Computed values

1. Y2Ni4AlGe3 [P-4m2]: r²SCAN atomic volume 15.7 Å³/atom
2. BaSr2O3 [P-3m1]: GGA-PBEsol atomic volume 18.0 Å³/atom
3. Cd4HgS4Te [Cm], biaxial ε∥ = +1.6%, (001) plane: GGA-PBEsol atomic volume 26.8 Å³/atom
4. yttrium actinium chromium oxide YAcCr2O8 [F222]: r2SCAN+U atomic volume 14.6 Å³/atom
5. Fe-Co-Be-Al compound FeCoBeAl [P4mm]: r²SCAN atomic volume 10.6 Å³/atom
6. TlAlPo2 [I4/mcm], +3% biaxial strain in the (001) plane: HSE atomic volume 35.3 Å³/atom
7. AgSeO3 [P21/m]: GGA-PBEsol atomic volume 12.1 Å³/atom
8. ruthenium platinum phosphide RuPtP [F-43m]: LDA atomic volume 14.1 Å³/atom